Crystal	Space group	System	Theory	Remark	Highest optical phonon frequency at Γ [cm-1]
SnCa2GeO6	I4/m	-	rigid-ion Morse (force field)	without LO-TO splitting	926
Ti2SiC	P4/mmm	+1% uniaxial strain along [100], other dimensions held	r²SCAN	without LO-TO splitting	534
Ta5Mn	P4/mmm	-	GGA-PBEsol	without LO-TO splitting	243
Ag2LiSbSe4	P-42m	-	PET-OMat-S (machine-learned potential)	without LO-TO splitting	329
In5P3Sb2	Imm2	-	PET-OMAD-S (machine-learned potential)	without LO-TO splitting	323
Pt4VMnNb2	Cmmm	-	HSE	without LO-TO splitting	255
VCuGa2	P4/mmm	-	PET-OMat-S (machine-learned potential)	without LO-TO splitting	272
AuCrHf2C	P4/mmm	at 4 GPa	HSE12s	without LO-TO splitting	795